Calculated properties

[PET-OMAD-S (machine-learned potential)] HfSiC2 (space group P3m1): cell volume V (4 atoms) = 52.13 Å³, volume per atom = 13.03 Å³
[MS2] Ti6Al2O (titanium aluminum oxide) (space group Fm-3m): cell volume V = 538.2 Å³, number of atoms in the cell = 36
[LDA] Ca2Ni2O5 (calcium nickel oxide) (space group P4/mmm): cell volume V (Z = 1) = 95.24 Å³, volume per atom = 10.58 Å³
[r²SCAN+SOC] Rb2PdS2 (space group Immm): cell volume V = 264.9 Å³, number of formula units Z = 2
[PET-MAD-S 1.6+D3(BJ) (machine-learned potential)] Ga2SeS (space group Cm): cell volume V = 365.7 Å³, number of formula units Z = 4
[r²SCAN+D4] W7Sb8S14 (space group P3): cell volume V = 719.8 Å³, number of formula units Z = 1
[LDA] A15 trivanadium silicide (space group Pm-3n): cell volume V (Z = 2) = 98.21 Å³, volume per atom = 12.28 Å³
[PBEsol] Na2Cu2ZrTe4 (space group C2/m): cell volume V = 447.0 Å³, number of formula units Z = 2, volume per atom = 24.83 Å³